Computed values

The neutral Al vacancy (V_Al) in ordered Ga0.25Al0.75N (Pm, no. 6) (1b site (0.5, 0.5, 0.83), under Al-rich conditions) was studied in r2SCAN, where its formation energy of the unrelaxed defect equals 10.21 eV and its net moment change equals 3 Bohr magnetons.
The neutral Hf vacancy (V_Hf) in Cu2HfIn (Fm-3m, no. 225) (Hf-rich) was studied in r2SCAN, where its formation energy of the unrelaxed defect equals 1.36 eV and its net moment change equals 0.0 Bohr magnetons.